DFT results

| compound | space group | method | result |
|---|---|---|---|
| MgTi2O5 | C2/c, No. 15 | r2SCAN meta-GGA | unit cell volume 336.3 Å³; number of atoms in the cell 32 |
| Pb3Zr2TiO9 | Amm2, No. 38 | GGA-PBE | unit cell volume 426.9 Å³; number of atoms in the cell 30 |
| Ti6Ga2O | Fm-3m, No. 225 | GGA-PBEsol | unit cell volume (Z = 4) 517.7 Å³ |
| BaWF8 | P4nc, No. 104 | r2SCAN meta-GGA | unit cell volume 284.0 Å³; number of atoms in the cell 20 |